Ca2Mg7 in R-3m, rhombohedral was studied in DFT (r2SCAN), where its volume of the conventional unit cell (hexagonal axes, 54 atoms) equals 1464 Å³. ordered Cd0.25Mg0.75S in P3m1, trigonal was studied in PET-OMat-S+D3(BJ) (machine-learned potential), where its volume of the conventional unit cell (8 atoms) equals 183.7 Å³. Within DFT-PBEsol, Al5GaPAs2Sb3 in Cm, monoclinic is found to have a volume of the conventional unit cell of 610.3 Å³ and a number of formula units Z of 2. Within SevenNet-l3i5 (machine-learned potential), LuSnO2 in C2/m, monoclinic is found to have a volume of the conventional unit cell (Z = 2) of 131.6 Å³. 4H hexagonal metallic silver was studied in DFT (r2SCAN), where its volume of the conventional unit cell (4 atoms) equals 69.25 Å³. Within r2SCAN+rVV10, CsCaYI6 in P-31c is found to have a volume of the conventional unit cell (Z = 2) of 885.8 Å³ and a volume per atom of 49.21 Å³. Within hybrid DFT (HSE06), Sc3C2 in P-3m1, trigonal is found to have a volume of the conventional unit cell of 83.54 Å³ and a number of formula units Z of 1. K2Hg(CN)4 in Fd-3m was studied in PBE0, where its volume of the conventional unit cell equals 2160 Å³, its number of formula units Z equals 8 and its volume per atom equals 24.54 Å³. LiTaO3 (lithium metatantalate) in P4/mbm, tetragonal was studied in rVV10, where its volume of the conventional unit cell (10 atoms) equals 116.6 Å³ and its volume per atom equals 11.66 Å³. Zr2Ti4N3S3 in C2/c, monoclinic was studied in DFT (r2SCAN), where its volume of the conventional unit cell (Z = 4) equals 632.2 Å³. Within DFT (r2SCAN), Mg2ScO2(BO3) in Cm, monoclinic is found to have a volume of the conventional unit cell (Z = 4) of 362.5 Å³ and a volume per atom of 10.07 Å³. PbFCl-type CaBrF in P4/nmm was studied in DFT (r2SCAN), where its volume of the conventional unit cell equals 124.3 Å³ and its number of atoms in the cell equals 6. Pt2GeSi in Pmc21, orthorhombic was studied in PET-OMat-S (machine-learned potential), where its volume of the conventional unit cell equals 128.7 Å³, its number of formula units Z equals 2 and its volume per atom equals 16.09 Å³. Within DFT-PBEsol, K2PdSe2 in Immm, orthorhombic is found to have a volume of the conventional unit cell of 262.7 Å³ and a number of atoms in the cell of 10. Ti8ZnCd in Cmmm was studied in optPBE-vdW, where its volume of the conventional unit cell equals 346.4 Å³ and its number of atoms in the cell equals 20. RaZrO3 in Pm-3m, cubic was studied in DFT (r2SCAN), where its volume of the conventional unit cell equals 76.50 Å³ and its number of formula units Z equals 1. Within optB86b-vdW, beta-silver monoiodide is found to have a volume of the conventional unit cell (4 atoms) of 139.5 Å³. MnNiS4 in C2/m, monoclinic was studied in rev-vdW-DF2, where its volume of the conventional unit cell equals 192.7 Å³, its number of formula units Z equals 2 and its volume per atom equals 16.06 Å³. Tl3ClBr2 in Immm, orthorhombic was studied in r2SCAN+rVV10, where its volume of the conventional unit cell equals 416.1 Å³ and its number of atoms in the cell equals 12. Within DFT (LDA), HgTlAs3O6 in R3, rhombohedral is found to have a volume of the conventional unit cell (hexagonal axes, Z = 3) of 616.7 Å³. Y3PtZn2 in P-3m1, trigonal was studied in PET-OMAD-S (machine-learned potential), where its volume of the conventional unit cell equals 127.0 Å³ and its number of atoms in the cell equals 6. GeS2 (germanium disulphide) in P42/nmc, tetragonal was studied in rVV10, where its volume of the conventional unit cell equals 136.4 Å³, its number of formula units Z equals 2 and its volume per atom equals 22.73 Å³. Si2GeSn in R3m, rhombohedral was studied in WC, where its volume of the conventional unit cell (hexagonal axes) equals 287.8 Å³ and its number of formula units Z equals 3. Y2Si in Cmcm, orthorhombic was studied in DFT-PBEsol, where its volume of the conventional unit cell (12 atoms) equals 298.3 Å³ and its volume per atom equals 24.86 Å³.